WC run on Li2Al in Cmcm finished: volume of the unit cell (12 atoms) = 201.3 Å³, volume per atom = 16.77 Å³
DFT-PBE run on LiYPtPb in F-43m, #216 finished: volume of the unit cell = 320.8 Å³, number of formula units Z = 4, volume per atom = 20.05 Å³